DFT results

crystal & space group & case & method & remark & result \\
\hline
Cu$_{3}$NiO$_{5}$ & C2/c, monoclinic & - & HSE & - & net spin moment 0.11 μB per atom \\
NiCuC$_{4}$N$_{4}$ & - & neutral C on the N site (C$_\text{N}$) in a sheet, periodic cell with 20 atoms & HSE & - & ionisation energy 6.83 eV \\
GaN–In$_{0.125}$Al$_{0.4375}$Ga$_{0.4375}$N heterointerface grown on GaN(10$\bar{1}$0) & - & - & HSE06 + SOC & this method failed a lab check: barrier for holes & VBO (first layer relative to the second layer) 0.207 eV \\
Ca2Ga2GeO7 & P21 & electrons & HSE06 + SOC & - & thermoelectric power at 600 K and a carrier density of 1e+18 cm⁻³ -467 μV/K; thermoelectric power at 600 K and a carrier density of 1e+19 cm⁻³ -272 μV/K; thermoelectric power at 600 K and a carrier density of 1e+20 cm⁻³ -106 μV/K \\
CaMg(AsO4)F & C2/c & - & r²SCAN & elastically unstable & stiffness coefficient c$_{11}$ 171 GPa; stiffness coefficient c$_{12}$ 57.0 GPa; stiffness coefficient c$_{13}$ 44.8 GPa; stiffness coefficient c$_{22}$ 221 GPa; stiffness coefficient c$_{23}$ 59.6 GPa; stiffness coefficient c$_{33}$ 144 GPa \\
C12H19BO3 & P-1 & - & r²SCAN+rVV10 & - & V/N 8.2 Å^3/atom \\
SrLa$_{7}$ & Fm$\bar{3}$m, cubic & - & r²SCAN & - & perceptual lightness L* 86; a* value 1; yellowness (b*) -2; CIELAB chroma 2 \\
Rb$_{4}$RhSCl$_{12}$ & P4/mmm, tetragonal & - & HSE & - & magnitude of the largest Rh magnetic moment within atomic spheres 0.69 μB \\
ordered Rb$_{0.5}$K$_{0.5}$CuH$_{2}$ & F$\bar{4}$3m, cubic & - & HSE & - & unit-cell edge length a 7.754 Å; mass density 3.643 g/cm³; mean NN distance 2.062 Å \\
Mg$_{4}$Zn$_{2}$In$_{5}$ & P2/m, monoclinic & - & r²SCAN & - & average Bader volume of Mg 7.2 Å³; average Bader volume of Zn 25.2 Å³; average Bader volume of In 31.6 Å³ \\
alpha-cristobalite GeO$_{2}$ & P4$_{1}$2$_{1}$2, tetragonal & - & r²SCAN & - & electron density-of-states effective mass 0.45 m_e; effective density of states in the conduction band at 300 K 7.6e+18 cm^-3; ΔE to next CB 2.89 eV; effective hole mass 3.8 m_e; density-of-states mass m$_{d}$* for holes 3.2 m_e; effective density of states in the valence band at 300 K 1.4e+20 cm^-3 \\
Ba$_{2}$CaAl$_{2}$As$_{4}$ & C2/m, monoclinic & Cr replacing Al (Cr$_\text{Al}$), growth conditions giving the lowest defect formation energy & r²SCAN+rVV10 with HSE06 band edges & - & ΔE$_{f}$(q = +1) with the Fermi energy at the VBM 0.41 eV; ΔE$_{f}$(q = 0) with the Fermi energy at the VBM 0.52 eV; ΔE$_{f}$(q = -1) with the Fermi energy at the VBM 0.99 eV; ΔE$_{f}$(q = -2) with the Fermi energy at the VBM 1.93 eV \\